La2Cu2O2TeS (P4mm, tetragonal), Mg_Cu defect by DFT-HSE06 (remark: further charges may be stable) => transition level ε(-/+) measured from the VBM 2.03 eV, transition level ε(-/+) measured down from the CBM 0.28 eV
Bi2SiO5 (Cmc2_1, orthorhombic), O_i defect by r2SCAN with HSE06 band edges (remark: further charges may be stable) => transition level ε(2+/3+) measured from the VBM 0.29 eV, transition level ε(2+/3+) measured down from the CBM 3.73 eV, transition level ε(0/2+) measured from the VBM 0.66 eV, transition level ε(0/2+) measured down from the CBM 3.36 eV, transition level ε(2-/-) measured from the VBM 1.71 eV, transition level ε(2-/-) measured down from the CBM 2.32 eV
Ba4AgAuO6 (Cmcm, orthorhombic), Sr_Ag defect by DFT-HSE06 (remark: further charges may be stable) => transition level ε(-/+) measured from the VBM 2.08 eV, transition level ε(-/+) measured down from the CBM 0.98 eV
In7AlP8 (F-43m, cubic), C_P defect, site 16e at 0.88 0.88 0.88 by DFT-HSE06 => transition level ε(-/0) measured from the VBM 0.06 eV, transition level ε(-/0) measured down from the CBM 1.64 eV
RbYO2 (R-3m, rhombohedral), O_i defect by DFT-HSE06 => transition level ε(0/+) measured from the VBM 0.67 eV, transition level ε(0/+) measured down from the CBM 4.49 eV, transition level ε(2-/0) measured from the VBM 3.33 eV, transition level ε(2-/0) measured down from the CBM 1.83 eV
CsTaB2O6 (Pmn2_1, orthorhombic), N_O defect, site 2a at 0 0.48 0.74 by r2SCAN with HSE06 band edges => transition level ε(0/+) measured from the VBM 0.75 eV, transition level ε(0/+) measured down from the CBM 4.18 eV, transition level ε(-/0) measured from the VBM 2.48 eV, transition level ε(-/0) measured down from the CBM 2.45 eV
rutile TiO2 (P42/mnm), Na on Ti's site by DFT-HSE06 => transition level ε(3-/+) measured from the VBM 0.77 eV, transition level ε(3-/+) measured down from the CBM 2.63 eV
LiNb3O8 (Cmcm, orthorhombic), W_Nb defect, site 8f at 0 0.13 0.56 by DFT-HSE06 (remark: further charges may be stable) => transition level ε(0/+) measured from the VBM 3.60 eV, transition level ε(0/+) measured down from the CBM 0.55 eV
GaAs, V_As-C_As by DFT-HSE06 => transition level ε(0/2+) measured from the VBM 0.28 eV, transition level ε(0/2+) measured down from the CBM 1.07 eV, transition level ε(2-/0) measured from the VBM 1.12 eV, transition level ε(2-/0) measured down from the CBM 0.23 eV
HfO2 (Pca2_1, orthorhombic), O_i-F_O by DFT-HSE06 (remark: the host may rearrange around F_O–O_i(+1); F_O–O_i(-1) has rearranged away from the named sites) => transition level ε(-/+) measured from the VBM 1.90 eV, transition level ε(-/+) measured down from the CBM 4.19 eV
AgTaO3 (R-3c, rhombohedral), Ti_Ta defect by DFT-HSE06 => transition level ε(2-/-) measured from the VBM 3.17 eV, transition level ε(2-/-) measured down from the CBM 0.20 eV
ScWN3 (R3c), interstitial N by DFT-HSE06 => transition level ε(+/5+) measured from the VBM 1.78 eV, transition level ε(+/5+) measured down from the CBM 0.66 eV, transition level ε(-/+) measured from the VBM 1.90 eV, transition level ε(-/+) measured down from the CBM 0.54 eV